Computed values

Task: estimate the PBEsol+DMFT result for NbSb4 (space group #15).
Answer: γel 6.420 mJ/(mol K²)

Task: estimate the r²SCAN+rVV10 result for Tl5Br6 (space group C2/m).
Answer: E_hull 75 meV per atom, cohesive energy of the solid 2.70 eV per atom, DOS(EF) 0.23 per eV per atom, Sommerfeld parameter γ from the bare DOS at EF 6.1 mJ/(mol K²), mass density 6.30 g/cm^3 and SOC-corrected formation energy -0.750 eV per atom

Task: estimate the r²SCAN+rVV10 result for PdTeS (space group #156).
Answer: E_hull 54 meV per atom, cohesive energy of the solid 3.63 eV per atom, DOS(EF) 0.38 per eV per atom, Sommerfeld parameter γ from the bare DOS at EF 2.70 mJ/(mol K²), mass density 7.23 g/cm^3 and SOC-corrected formation energy -0.290 eV per atom

Q: What does r²SCAN give for HoPt2In (space group #194)?
A: The CV,m at 50 K is 52.0 J/(mol K), the CV,m at 100 K is 82.0 J/(mol K), the CV,m at 200 K is 94.8 J/(mol K), the CV,m at 298 K is 97.2 J/(mol K), the CV,m at 600 K is 99.2 J/(mol K) and the CV,m at 1000 K is 99.6 J/(mol K).

Task: estimate the r²SCAN+rVV10 result for SiAsS (space group P-1).
Answer: CV,m at 50 K 16.8 J/(mol K), CV,m at 100 K 34.5 J/(mol K), CV,m at 200 K 54.9 J/(mol K), CV,m at 298 K 63.9 J/(mol K), CV,m at 600 K 71.7 J/(mol K) and CV,m at 1000 K 73.8 J/(mol K)

Q: What does r²SCAN give for La2YPt9 (space group #166)?
A: The E_hull is 65 meV per atom, the cohesive energy of the solid is 6.23 eV per atom, the DOS(EF) is 0.84 per eV per atom, the Sommerfeld parameter γ from the bare DOS at EF is 23.6 mJ/(mol K²), the mass density is 15.43 g/cm^3 and the SOC-corrected formation energy is -0.944 eV per atom.

Q: What does r²SCAN+rVV10 give for glassy Ta0.51Si0.26Ti0.23O2.25 (remark: a learned potential made the glass)?
A: The vibrational contribution to the entropy at 300 K is 2.20 k_B per atom and the zero-point energy (ZPE) is 80.3 meV per atom.

Task: estimate the r²SCAN result for Sc2Co2Ge (space group #15).
Answer: E_hull 103 meV per atom, cohesive energy of the solid 4.74 eV per atom, DOS(EF) 0.39 per eV per atom, Sommerfeld parameter γ from the bare DOS at EF 4.55 mJ/(mol K²) and mass density 5.95 g/cm^3

Q: What does PBEsol+DMFT give for Ni5Al (space group #65)?
A: The γel is 43.452 mJ/(mol K²).

Task: estimate the r²SCAN result for Nd5Ga3 (space group #140).
Answer: E_hull 14 meV per atom, DOS(EF) 0.99 per eV per atom, Sommerfeld parameter γ from the bare DOS at EF 18.56 mJ/(mol K²), mass density 6.83 g/cm^3 and total magnetic moment without the 4f contribution 1.22 μB per formula unit

Q: What does PBEsol+DMFT give for AgAuNiSn (space group #156) (at 5 GPa)?
A: The γel is 3.880 mJ/(mol K²).

Q: What does r²SCAN give for YNiAl4Ge2 (space group #166)?
A: The E_hull is 0.0 meV per atom, the cohesive energy of the solid is 4.42 eV per atom, the DOS(EF) is 0.15 per eV per atom, the Sommerfeld parameter γ from the bare DOS at EF is 2.88 mJ/(mol K²) and the mass density is 4.51 g/cm^3.

Q: What does PBEsol+DMFT give for Ta2Co (space group #140)?
A: The γel is 5.865 mJ/(mol K²).

Task: estimate the r²SCAN result for gadolinium monosilicide (GdSi) (space group #62).
Answer: E_hull 13 meV per atom, cohesive energy of the solid 5.18 eV per atom, DOS(EF) 0.32 per eV per atom, Sommerfeld parameter γ from the bare DOS at EF 1.48 mJ/(mol K²) and mass density 6.89 g/cm^3
When it is measured, the density is 6.976 g/cm³ (X-ray).

Task: estimate the r²SCAN result for the Pt7Sb phase.
Answer: volumetric change from elements to compound -8.23 %, formation enthalpy -76.00 kJ/mol and signed distance to the convex hull of competing phases (negative if stable) 15.2 kJ/mol

Task: estimate the r²SCAN result for Hf3RuIr2 (space group #65).
Answer: E_hull 80 meV per atom, cohesive energy of the solid 7.52 eV per atom, DOS(EF) 0.58 per eV per atom, Sommerfeld parameter γ from the bare DOS at EF 8.22 mJ/(mol K²), mass density 16.4 g/cm^3 and SOC-corrected formation energy -0.915 eV per atom